Simulation summary

orthorhombic C2Si3 (Imm2)
functional: PET-OMAD-S (machine-learned potential)
unit cell volume (Z = 4): 240.1 Å³
volume per atom: 12.00 Å³

TiSi (Pm-3m)
functional: DFT (LDA)
unit cell volume (Z = 1): 28.42 Å³

cubic TaSTe (F-43m)
functional: revPBE
unit cell volume (48 atoms): 1235 Å³

SrNi4P2 (P42/mnm)
functional: r2SCAN+rVV10
unit cell volume (Z = 2): 187.1 Å³